Formula; Symmetry; Functional; Result
MgHf₂N₃; P3̄m1, No. 164; PBEsol; "density ρ 10.48 g/cm^3; total density of states (TDOS) at EF 0.16 per eV per atom"
Ba₂Mg₄Bi₃As; Cm, No. 8; PET-OMAD-S (machine-learned potential); bulk modulus 36 GPa